Ca2LaZn2Ge2 [R-3m] was studied in r²SCAN+rVV10, where its 5d-projected electron count per La site in the occupied bands equals 2.4, its band center ε_5d − E_F of occupied La states equals -2.21 eV, its 4f-projected electron count per La site in the occupied bands equals 0.2, its band center ε_4f − E_F of occupied La states equals -1.81 eV, its 3d-projected electron count per Zn site in the occupied bands equals 9.9 and its band center ε_3d − E_F of occupied Zn states equals -7.74 eV.
Within r²SCAN+rVV10 with HSE06 band edges, Sr on Au's site in BaLaAuTeSe2 [Cmcm] is found to have an ε(0/+1) − E_v of 1.73 eV and a donor ionization energy (0/+1) of 0.04 eV.
Within DFT (r2SCAN), Zr3Ag3S8 [R-3m, rhombohedral] is found to have a density of states within about 0.4 eV of the Fermi energy of 0.280 states/eV per atom.
Within DFT (r2SCAN), Ti5P3O [P6_3/mcm, hexagonal] is found to have a small-sphere absorption in water over the 400–700 nm range of 19 μm²/μm³ and a small-sphere absorption in water over the 700–1350 nm range of 4.0 μm²/μm³.
NaAg2Np3S8 [R3m, rhombohedral] was studied in hybrid DFT (HSE06), where its computed minimum direct energy gap equals 0.12 eV.
Sn3Si7 [I-4m2] (-1.5% biaxial strain in the (001) plane) was studied in DFT (PBEsol), where its frequency of the lowest Γ-point optical mode (negative values denote imaginary frequencies) equals 24.54 cm-1.
Er2CoGe2 [C2/m, monoclinic] was studied in DFT (r2SCAN), where its (ρλ)_max (worst transport axis) equals 41.5 ×10⁻¹⁶ Ω m².
Within hybrid DFT (HSE06), NiSiF6 [R-3] is found to have a largest unsigned sphere-projected magnetic moment among nickel sites of 1.79 Bohr magnetons.
InSnTe3 [P-31m] was studied in r²SCAN+rVV10, where its E_above_hull equals 65 meV atom⁻¹, its cohesive energy per atom equals 2.99 eV/atom, its calculated density equals 5.94 g/cm³ and its SOC-corrected formation energy equals -0.261 eV/atom.
a LaMoO4(101) slab [I4_1/a, tetragonal] was studied in DFT (r2SCAN), where its surface energy γ equals 0.95 J m⁻².
Within DFT (r2SCAN), NdS2 (neodymium disulfide) [P2_1/c, monoclinic] is found to have an ε(0) of 18.9.
Within r²SCAN+rVV10 with HSE06 band edges, a Sb2Te3 (0001)/Sr3BiN (110) heterostructure is found to have a hole barrier from Sb2Te3 into Sr3BiN of -0.736 eV and an electron barrier from Sr3BiN into Sb2Te3 of -1.25 eV.
LaRu2GeP [I4mm] (+2% biaxial strain in the (001) plane) was studied in hybrid DFT (HSE06), where its density of states within about 0.2 eV of the Fermi energy equals 0.315 states/eV per atom, its elastic strain energy equals 14.05 meV atom⁻¹ and its average in-plane stress (tensile positive) equals 6.366 GPa.
Within DFT (r2SCAN), LaAg2SnSi [I4mm, tetragonal] is found to have a (ρλ)_max (worst transport axis) of 23.7 ×10⁻¹⁶ Ω m².
Within DFT (r2SCAN), Ag3Ge2 [Cmcm, orthorhombic] is found to have a mean atomic volume of 20.2 Å³ per atom.
a BaCa3Pd(100) slab [I4mm, tetragonal] (5.7 Å thick film) was studied in DFT (r2SCAN), where its mean NN distance equals 2.821 angstrom, its slab thickness d between the centres of the outermost atoms equals 4.141 angstrom and its shortest interatomic distance equals 2.699 angstrom.
C4H16Br6N2Sn [Pnnm] was studied in r²SCAN+rVV10, where its mean atomic volume equals 14.1 Å³ per atom.
a VIrGa(10-10) slab [P-62m, hexagonal] (12.4 Å thick film) was studied in DFT (PBEsol), where its density of states within about 0.2 eV of the Fermi energy equals 0.856 states/eV per atom.
Within r²SCAN+rVV10, C6H14Fe2N4O4Se2 [P-1, triclinic] is found to have a mean atomic volume of 10.6 Å³ per atom.
Cs2GaAlSe4 [C2, monoclinic] was studied in r²SCAN + spin-orbit coupling, where its SOC-induced valence-band spin splitting equals 0.00 meV and its spin-splitting energy ΔE (CB) equals 0.00 meV.
Y4Pt3Ag [Pm, monoclinic] was studied in DFT (r2SCAN), where its density of states at the Fermi level equals 0.60 per eV per atom.
Within r²SCAN+rVV10, a random alloy of Zn0.857Pb0.143Te [F-43m] (remark: The cell didn't keep the structure that is given, since its atoms moved up to 1.4 Å from their sites, so its values are those of a distorted form) is found to have a mean atomic volume of 29.7 Å³ per atom.
Within DFT (r2SCAN), Ta4Rh5As5 [I-4, tetragonal] is found to have a Ta-site V_zz of 3.06 ×10²¹ V/m², a tantalum electric field gradient (EFG) asymmetry parameter of 0.93, a Ta quadrupolar coupling magnitude of 234 MHz and a frequency of the uppermost Ta NQR line of 45.5 MHz.
Within HSE06 + spin-orbit coupling, hole-type charge carriers in BaBeSiO4 [Cm, monoclinic] is found to have a Seebeck coefficient α for a doping density of 1e+18/cm³ at room temperature of 677 uV/K, a Seebeck coefficient α for a doping density of 1e+19/cm³ at room temperature of 479 uV/K, a Seebeck coefficient α for a doping density of 1e+20/cm³ at room temperature of 285 uV/K and a Seebeck coefficient α for a doping density of 1e+21/cm³ at room temperature of 115 uV/K.
NaGaOSe [Pmc2_1, orthorhombic] was studied in DFT (r2SCAN), where its mean atoms-in-molecules (AIM) charge on Na equals 0.87 e, its mean atoms-in-molecules (AIM) charge on Ga equals 1.54 e, its mean atoms-in-molecules (AIM) charge on O equals -1.36 e and its mean atoms-in-molecules (AIM) charge on Se equals -1.04 e.
Within r²SCAN+rVV10, amorphous O0.5714Zn0.2857Sn0.1429 (remark: a learned potential made the glass) is found to have a mass density (ρ) of 6.05 g/cm³.
Within DFT (r2SCAN), CsNiO2 [C2/c, monoclinic] is found to have a calculated density of 4.60 g/cm³, a formation energy with respect to competing phases of 138 meV atom⁻¹ and a cohesive energy per atom of 3.94 eV/atom.
Within MACE-MPA-0 (machine-learned potential), BaSrTa4O12 [P2/m] (remark: doubtful: the cell and its end members may not have kept one structure) is found to have a ΔE_mix vs. Pbam BaTa2O6 and Pbam SrTa2O6 of 3.722 meV atom⁻¹.
Within vdW-DF3-opt2, chalcopyrite zinc tin diarsenide is found to have a B_0 of 56 GPa.
Within r²SCAN+rVV10, Au(111) on CaF2(110) (fluorite structure) (remark: this method failed a lab check: a work of adhesion's change between two substrates) is found to have a work of separation W_sep of 0.48 J m⁻², an adhesion work (no more than twice the surface energy of the metal) of 0.48 J m⁻² and a wetting angle θ of 128 °.
Within harmonic phonons (r²SCAN+U+rVV10, with PBEsol+U's Born charges), arupite (Ni3(PO4)2·8H2O) is found to have a lowest optical phonon frequency at Γ from r2SCAN+U (negative if imaginary) of 88 cm-1, a r2SCAN+U wavenumber of the highest optical mode at Γ excluding the non-analytical term of 3506 cm-1, a lowest vibrational frequency among modes that double the unit cell (r2SCAN with Hubbard U, negative for an unstable mode) of 56 cm-1, a largest imaginary phonon frequency (r2SCAN+U, reported as negative, 0 if none) of 0 cm-1, a maximum phonon frequency ω_max calculated with r²SCAN+U of 3536 cm-1 and an average phonon frequency (r2SCAN+U) of 995 cm-1.
Within DFT (r2SCAN), Na8Ti5O14 [P-1] is found to have a mean Na Bader volume of 8.1 Å³, a mean Ti Bader volume of 7.1 Å³ and a mean O Bader volume of 15.3 Å³.